1. Ti3PdC2 (space group P63/mmc, no. 194): DFT-r2SCAN (remark: metallic, and in good metals electrons carry most of the heat) K/G 2.51, longitudinal sound velocity 6.96 km s⁻¹, speed of sound (transverse waves) 3.55 km s⁻¹, Debye velocity 3.98 km s⁻¹, Θ_D 515 K, κ_min 1.5 W/m·K
2. AgBiSnSe4 (space group Imma, no. 74): r2SCAN+rVV10 reflection dip wavelength λ_dip 740 nm, dip reflectance 30 %
3. CsNdCdTe3 (space group Cmcm): r2SCAN+rVV10 and r2SCAN mean LO phonon frequency ω_LO 17 meV
4. Sc3Ag3Ge2Si (space group P-62m, no. 189): DFT-r2SCAN absorption cross section per particle volume (C_abs/V) for a small sphere immersed in water, 400 to 700 nm 12 μm²/μm³, absorption cross section per particle volume (C_abs/V) for a small sphere immersed in water, 700 to 1350 nm 4.4 μm²/μm³
5. Be2STe (space group I-42d, no. 122), (001)-plane biaxial strain: +3.6%, cell clamped out of plane: DFT-PBEsol strain-induced change in total energy 23.25 meV/atom, average in-plane stress (σ_xx + σ_yy)/2 (tensile > 0) 5.425 GPa
6. Nb3Ru2 (space group P4/mmm, no. 123): DFT-r2SCAN calculated energy gap 0.00 eV; vs measured: Nb0.6Ru0.4 (phase not stated): band gap 0 eV (a metal, no gap)
7. Tl2MnNp2Se6 (space group C2/m, no. 12): r2SCAN+rVV10 shifted to the HSE06 gap refractive index in the long-wavelength limit 2.73, clamped-ion dielectric permittivity ε(∞) 7.48, index of refraction n for 589 nm light 3.09, optical birefringence (λ → ∞) 0.096, 589 nm birefringence 0.287, absorption threshold for vertical transitions at α = 1 μm⁻¹ 1.70 eV
8. LiSr4CeZn4P7 (space group R3m, no. 160): DFT-r2SCAN magnetization M 0.00 Bohr magnetons per atom
9. Ta3Mo4Cr (110) (space group P4/mmm, no. 123), 6.7 Å thick layer: DFT-r2SCAN average DOS within approximately ±0.2 eV of the Fermi level 1.011 states/eV per atom
10. P-3m1 Mg3Sb2(0001) on F-43m InSb(111)B, fit 2: r2SCAN+rVV10 with HSE06 band edges valence band offset of Mg3Sb2 with respect to InSb -0.903 eV, conduction band offset of Mg3Sb2 with respect to InSb -0.474 eV
11. BaCaGe (space group Pnma, no. 62): r2SCAN + SOC (remark: The undoped crystal's own electrons and holes change the coefficient by 10 μV/K or more up to 10¹⁹ per cm³ at 600 K and up to 10²⁰ at 900 K, and the second set's often at heavier doping and lower temperature too. Those values, of which some even have their sign reversed, hang on the gap, and on giving electrons and holes the same relaxation time. r2SCAN usually makes a gap too narrow. HSE06 gives these bands a gap of 0.68 eV) carrier concentration n = p in the undoped material at 300 K 1.8e+15 cm^-3, carrier concentration n = p in the undoped material at 600 K 6e+17 cm^-3, carrier concentration n = p in the undoped material at 900 K 6.8e+18 cm^-3
12. LaPdCuAu (space group R3m, no. 160): DFT-r2SCAN La 5d partial density of states at the Fermi level per eV per La atom 0.57, La 4f partial density of states at the Fermi level per eV per La atom 0.057, Pd 4d partial density of states at the Fermi level per eV per Pd atom 0.12, Cu 3d partial density of states at the Fermi level per eV per Cu atom 0.093, Au 5d partial density of states at the Fermi level per eV per Au atom 0.053